According to r2SCAN+rVV10, amorphous Ta0.56Ti0.37Nb0.07O2.315 (remark: a learned potential made the glass) has an ion-clamped dielectric constant of 4.71 and a static permittivity ε_s of 23.4.
At the HSE06 level, Si on Hf's site next to a vacancy of Hf in monoclinic HfO2 (P21/c) (remark: Si_Hf–v_Hf(-4) may not be converged; Si_Hf–v_Hf can rearrange into a lower defect; some electrons of Si_Hf(-2) may be the host's own; v_Hf(-4) may not be converged) shows a pair binding energy (energy released on pairing) for n-type limit, E_F = E_c of 0.68 eV.